[r2SCAN with HSE06 band edges] crystalline V3ZrC4 electrode on amorphous ZrO2 (remark: a learned potential made the glass; doubtful): hole barrier height = 3.643 eV
[r2SCAN with hybrid band edges] amorphous Ga0.9Sn0.1O1.55/4H-SiC insulator-semiconductor interface (remark: a learned potential made the glass): valence band offset (VBO, hole barrier) = 2.523 eV
[r2SCAN with HSE06 band edges] Ta3Sr electrode on amorphous SiO2 (remark: a learned potential made the glass; doubtful): hole barrier height = 6.26 eV
[r2SCAN with HSE06 band edges] V3Ta electrode on amorphous HfO2 (remark: a learned potential made the glass; doubtful): hole barrier height = 4.129 eV
[r2SCAN with hybrid band edges] amorphous Al0.7Mg0.3O0.98N0.25/GaN insulator-semiconductor interface (remark: a learned potential made the glass): valence band offset (VBO, hole barrier) = 0.807 eV
[r2SCAN with HSE06 band edges] Ti3Rh electrode on amorphous ZrO2 (remark: a learned potential made the glass; doubtful): hole barrier height = 4.147 eV
[r2SCAN with HSE06 band edges] crystalline ZrC electrode on amorphous ZrO2, with 2 O/nm² at the interface (remark: a learned potential made the glass; doubtful): hole barrier height = 4.309 eV
[r2SCAN with hybrid band edges] amorphous La0.7Si0.3O1.2N0.3/GaN insulator-semiconductor interface (remark: a learned potential made the glass): valence band offset (VBO, hole barrier) = -0.402 eV
[r2SCAN with HSE06 band edges] crystalline Nb3Ru electrode on amorphous ZrO2, with 4.5 O/nm² at the interface (remark: a learned potential made the glass; doubtful): hole barrier height = 3.769 eV